Computed values

With DFT-r2SCAN, we obtain for Li$_4$DyEr$_3$S$_8$ (R-3m) a m$_n$* parallel to the (001) plane of 0.46 m_e and an electron effective mass along c of 0.59 m_e.